First-principles data

Task: estimate the PET-OMat-S (machine-learned potential) result for Ni₂GaAs (Pmn2₁, No. 31).
Answer: unit cell volume (8 atoms) 109.9 Å³

Q: What does r2SCANh give for BaHgSe₂ (Pca2₁, No. 29)?
A: The unit cell volume (Z = 4) is 519.7 Å³.

Q: What does r2SCAN give for Ba₄PBiSe (I4mm, No. 107)?
A: The unit cell volume is 616.7 Å³, the number of formula units Z is 2 and the volume per atom is 44.05 Å³.

Task: estimate the PET-OMat-S+D3(BJ) (machine-learned potential) result for ordered Sn₀.₅Si₀.₅C (P4̄m2, No. 115).
Answer: unit cell volume 51.55 Å³ and number of atoms in the cell 4

Task: estimate the MACE-MPA-0 (machine-learned potential) result for IrRhAl₂ (Fm3̄m, No. 225).
Answer: unit cell volume 217.5 Å³ and number of formula units Z 4

Q: What does PBEsol give for MgPbS₂ (P4̄m2, No. 115)?
A: The unit cell volume (Z = 1) is 112.5 Å³.

Task: estimate the r2SCAN+rVV10 result for Lu₂NiSn₆ (Cmmm, No. 65).
Answer: unit cell volume (Z = 2) 413.5 Å³

Q: What does CHGNet 0.3.0 (machine-learned potential) give for CrFePtPd (Pmm2, No. 25)?
A: The unit cell volume (Z = 1) is 54.78 Å³ and the volume per atom is 13.70 Å³.

Task: estimate the r2SCAN result for CrSn (P213) (remark: not the ground state; doubtful).
Answer: unit cell volume 156.9 Å³, number of formula units Z 4 and volume per atom 19.61 Å³

Task: estimate the r2SCAN+rVV10 result for MnPtBi (F-43m).
Answer: unit cell volume 256.6 Å³, number of formula units Z 4 and volume per atom 21.38 Å³

Task: estimate the AM05 result for Sc₂CuAg (Fm3̄m, No. 225).
Answer: unit cell volume (16 atoms) 290.1 Å³

Task: estimate the r2SCAN+rVV10 result for MgSiCl (P-3m1).
Answer: unit cell volume (Z = 2) 143.4 Å³

Q: What does PBEsol give for Sr₂ZnSbBi (Cmc2₁, No. 36)?
A: The unit cell volume (Z = 4) is 633.8 Å³.

Task: estimate the HISS result for Ti₄CuNiAl₆ (P3̄m1, No. 164) (remark: doubtful).
Answer: unit cell volume 178.6 Å³, number of atoms in the cell 12 and volume per atom 14.88 Å³

Task: estimate the LDA result for SrPtWO₆ (P312, No. 149).
Answer: unit cell volume 121.8 Å³ and number of atoms in the cell 9

Task: estimate the r2SCAN result for GeSi2O6 (Fdd2).
Answer: unit cell volume 1089 Å³ and number of atoms in the cell 72

Task: estimate the PBEsol result for Al₂B₃P₅ (Cm, No. 8).
Answer: unit cell volume 295.0 Å³, number of atoms in the cell 20 and volume per atom 14.75 Å³

Q: What does LDA give for Ca2NF (R-3m)?
A: The unit cell volume (hexagonal axes, Z = 3) is 171.5 Å³.

Q: What does PET-OMat-S (machine-learned potential) give for Pd₂AuCu₂ (C2/m, No. 12)?
A: The unit cell volume is 145.3 Å³ and the number of formula units Z is 2.

Task: estimate the optB88-vdW result for PtSeTe (P3m1, No. 156).
Answer: unit cell volume 72.59 Å³ and number of formula units Z 1

Task: estimate the PET-OMat-S (machine-learned potential) result for CSi₅ (C2/m, No. 12).
Answer: unit cell volume 400.6 Å³, number of formula units Z 4 and volume per atom 16.69 Å³

Task: estimate the r2SCAN result for NbMoS3 (P21/m).
Answer: unit cell volume 173.5 Å³, number of atoms in the cell 10 and volume per atom 17.35 Å³

Q: What does r2SCAN+U give for Ca₂NiMoO₆ (P2₁/c, No. 14)?
A: The unit cell volume (20 atoms) is 228.0 Å³.

Task: estimate the mBEEF result for Na₂ZnSiS₄ (I4̄, No. 82).
Answer: unit cell volume 357.9 Å³, number of formula units Z 2 and volume per atom 22.37 Å³